[r²SCAN] Cu(BF4)F (space group C2/c, no. 15): cell volume (28 atoms) = 341.9 Å³
[r2SCAN+rVV10] AgBO2 (space group C2/c, no. 15): cell volume = 191.7 Å³, number of formula units Z = 4, volume per atom = 11.98 Å³
[r²SCAN] Ga7Al (space group Fm-3m, no. 225): cell volume (32 atoms) = 561.9 Å³
[r²SCAN] Cs6Sn2BiSb5 (space group P1): cell volume = 643.7 Å³, number of atoms in the cell = 14, volume per atom = 45.98 Å³
[r2SCAN+rVV10] Ru2AlSi2 (space group P-3m1): cell volume (Z = 1) = 71.12 Å³
[r²SCAN] Sr8Zr6TaMoO24 (space group P-1, no. 2): cell volume = 548.0 Å³, number of formula units Z = 1, volume per atom = 13.70 Å³
[PET-OMat-S (machine-learned potential)] WMo6 (space group C2/m, no. 12): cell volume = 221.8 Å³, number of atoms in the cell = 14, volume per atom = 15.84 Å³
[r²SCAN] CoNi3 (space group I4/mmm, no. 139): cell volume = 84.40 Å³, number of atoms in the cell = 8